Calculated properties

When HgCdSe2 (space group I-42d) is calculated with HSE06+D3, the bulk modulus in HSE06 is 58 GPa, the shear modulus in HSE06 is 15 GPa, the Young's modulus in HSE06 is 42 GPa, the mean sound speed is 1.66 km/s and the shear modulus of the softest plane and direction is 8.0 GPa.

When HgCdTe2 (space group R3m) is calculated with HSE06+D3, the bulk modulus in HSE06 is 47 GPa, the shear modulus in HSE06 is 15 GPa, the Young's modulus in HSE06 is 40 GPa, the mean sound speed is 1.63 km/s and the shear modulus of the softest plane and direction is 8.1 GPa.